According to r²SCAN+rVV10, the (10-14) Sn5Te4S surface (R3m) has a surface energy of 0.37 J/m².
At the r²SCAN level, the (010) CrB-type HfPt surface (Hf termination above Pt) shows a surface energy of 1.85 J/m².
According to r²SCAN, the (321) Zr6InSb surface (Pm-3) has a surface energy of 1.60 J/m².
According to r²SCAN, the (001) gallium niobate surface (C2/m) (2 O termination above Ga) has a surface energy of 0.74 J/m².
At the r²SCAN level, the (10-2) Sc2Hf3Pt3Cu2Sn5 surface (C2) shows a surface energy of 1.79 J/m².
At the r²SCAN+rVV10 level, the (103) Hg2GeSe4 surface (I-4) shows a surface energy of 0.48 J/m².
At the r²SCAN level, the (113) ScIrIn5 surface (P4/mmm) shows a surface energy of 0.82 J/m².
At the r²SCAN level, the (001) Cu3Ag surface (P4/nmm) shows a surface energy of 0.97 J/m².
At the r²SCAN level, the (213) Ag2ZnGeTe4 surface (I-4) (remark: may be polar) shows a surface energy of 0.37 J/m².
At the r²SCAN level, the (101) xenotime holmium orthophosphate surface (Ho termination above 2 O) shows a surface energy of 1.36 J/m².
At the r²SCAN level, the (100) Sc(TeO3)F surface (P21/m) shows a surface energy of 0.46 J/m².
According to MS0, the (10-10) surface of Pb6Se5Te (P-3m1) (7.5 Å film) (remark: doubtful: it includes the strain energy of another functional's geometry) has a surface energy of 0.35 J/m².
At the r²SCAN level, the (110) Li5MgIn2 surface (I4/mmm) shows a surface energy of 0.68 J/m².
At the r²SCAN level, the (112) Ni3Pt4Al surface (I4/mmm) shows a surface energy of 1.97 J/m².
At the r²SCAN+SOC level, the (101) Sr4Mg5La surface (P4/mmm) (12.0 Å thick film) (remark: doubtful: it includes the strain energy of another functional's geometry) shows a surface energy of 0.69 J/m².
At the r²SCAN+rVV10 level, the (20-1) AgCuGa2Te2Se2 surface (C2) shows a surface energy of 0.42 J/m².